formula, space group, system, functional, volume change on inserting one N atom [Å3], change in total magnetic moment of the cell on adding one N atom [Bohr magnetons]
AlB2-type zirconium diboride, "P6/mmm, no. 191", N in an interstitial position (N_i), r²SCAN, 10.0, 0.00
N4 Sc1 Zr3, "Pm-3m, no. 221", native N interstitial (N_i), r²SCAN, 12.7, 0.00